We ran r2SCAN on Ga1 Mg2 Pt3 (R3̄m, no. 166) and found that its total magnetic moment is 0.00 μB per formula unit.